Simulation summary

Crystal & Symmetry & Theory & Magnetic moment per atom [μB/atom] \\
\hline
CuHgPS$_{4}$ & Pc, no. 7 & r2SCAN+rVV10 & 0.00 \\
CeFe₄Al₈ & I4/mmm & DFT-r2SCAN & 0.02 \\
Th$_{3}$NbInSn$_{4}$ & Cmcm, no. 63 & DFT-r2SCAN & 0.00 \\
antiperovskite La$_{3}$AlC & - & DFT-r2SCAN & 0.00 \\
CdCN$_{2}$ & R$\bar{3}$m, no. 166 & DFT-r2SCAN & 0.00 \\
GaHfS4Cl & Pmmn & r2SCAN+rVV10 & 0.00 \\
CoVO$_{4}$ & I$\bar{4}$, no. 82 & r2SCAN+U & 0.00 \\
KCuSc$_{2}$S$_{4}$ & R3m, no. 160 & DFT-r2SCAN & 0.00 \\
K$_{3}$NiF$_{6}$ & P2$_{1}$/c, no. 14 & r2SCAN+U & 0.00 \\
Cs$_{2}$NaGaSb$_{2}$ & Ibam, no. 72 & DFT-PBE & 0.00 \\
Mn4Ni3Cu3Al2 & P-6m2 & DFT-r2SCAN & 0.00 \\
TiP & P6$_{3}$/mmc, no. 194 & DFT-r2SCAN & 0.00 \\
Pb$_{2}$YF$_{7}$ & I4, no. 79 & r2SCANh & 0.00 \\
Y3CNF2 & P21/m & DFT-r2SCAN & 0.00 \\
In$_{2}$TiF$_{6}$ & P6$_{3}$mc, no. 186 & DFT-r2SCAN & 0.00 \\
TiIn$_{3}$O$_{6}$ & R3, no. 146 & DFT (LDA) & 0.00 \\